zircon-type TmPO₄, (100) surface, O termination above TmPO₂, from the bulk band edges by hybrid DFT (HSE06) (remark: 4f levels left out) → surface ionisation energy 8.95 eV
CdSn₄Te₅ (I4/m), (100) surface, 9.8 Å thick by DFT (r2SCAN) → surface ionisation energy 4.19 eV
MoInO₄ (P2₁/c), (001) surface, 3.6 Å thick by TASK → surface ionisation energy 4.96 eV
Li₆AsSb (P6̄m2), (112̄0) surface, 6.7 Å thick by hybrid DFT (HSE06) → surface ionisation energy 4.48 eV
YCuOSe (P4/nmm), (102) surface, CuO termination above Se, from the bulk band edges by DFT (r2SCAN) → surface ionisation energy 4.34 eV
Ca₂CuF₈ (C2/m), (110) surface, F termination above F and Ca, from the bulk band edges by DFT (r2SCAN) (remark: The electron affinity lies outside the usual range, so it may be wrong) → surface ionisation energy 8.50 eV
Ga4AlPSb4 (R3m), (11-20) surface, 8.5 Å film by DFT-PBEsol → surface ionisation energy 4.74 eV
HgGeS (P3m1), (11-20) surface, 8.9 Å film by DFT-PBEsol → surface ionisation energy 4.88 eV
double perovskite La₂NiRuO₆, (001) surface, La₂O₂ termination above 2 O, from the bulk band edges by DFT (r2SCAN) → surface ionisation energy 2.30 eV
RbMgAgTe2, (100) film, about 9 Å thick, with S for the outermost Te by DFT-PBEsol → ionisation energy 3.99 eV
ScBiSb₂Se₆, neutral Se vacancy defect (VSe) (site 6 of 6) in a sheet, simulation box of 20 atoms by DFT (LDA) (remark: doubtful) → ionisation energy 4.91 eV
GaBN₂ (P3m1), (112̄0) surface, 5.7 Å thick by mTASK → surface ionisation energy 5.00 eV